formula & symmetry & theory & result \\
\hline
SrTeS3 & P212121 & r2SCAN+rVV10 & ratio of bulk modulus to shear modulus 1.71; longitudinal sound velocity 3.85 km s⁻¹; S-wave velocity V_S 2.20 km s⁻¹; mean acoustic wave velocity 2.45 km s⁻¹; T_Debye 249 K; minimum lattice thermal conductivity 0.54 W/mK \\
orthorhombic ZnInON & Pmc2₁, No. 26 & r2SCAN meta-GGA & enthalpy of formation -0.8 eV per atom \\
monoclinic C₄H₆ClCuN₁₀ & P2/c, No. 13 & r2SCAN+rVV10 & electron effective mass along c 5.1 m₀; conduction-band effective mass along b 8.1 m₀ \\
tetragonal SrY₂S₄ & I4̄2d, No. 122 & r2SCAN meta-GGA & m*_DOS (electrons) 1.2 m₀; effective conduction band density of states (300 K) 3.1e+19 per cm³; energy offset of the second conduction band from the first 0.01 eV; m_h* 1.2 m₀; hole density-of-states effective mass 3.5 m₀; N_V (300 K) 1.6e+20 per cm³ \\